r²SCAN predicts that CrRh₃ intermetallic [Pm-3m] (remark: other calculations of this phase find no net moment) has a total magnetic moment of 1.75 μB/formula unit.
LDA gives CoNi₃ intermetallic [C2/m] (remark: another spin order may be lower) a total magnetic moment of 3.39 μB/formula unit.
GGA-PBE predicts that La₂RuMnO₆ (lanthanum ruthenium manganese oxide) [Fm-3m] (remark: another spin order may be lower) has a total magnetic moment of 3.93 μB/formula unit.
r²SCAN gives CrUS₃ (chromium uranium sulfide) [Pnma] a total magnetic moment of 6.0 μB/formula unit.
r²SCAN predicts that Mn₃NiRh₄ intermetallic [Pmmm] has a total magnetic moment of 4.29 μB/formula unit.
r²SCAN predicts that Y2ScSi2 [P4/mbm] has a total magnetic moment of 0.61 μB/formula unit.
r²SCAN predicts that MgZrS2 [P63/mmc] has a total magnetic moment of 0.00 μB/formula unit.
r2SCAN+rVV10 gives YAl₃S₆ (yttrium aluminum sulfide) [P2] a total magnetic moment of 0.00 μB/formula unit.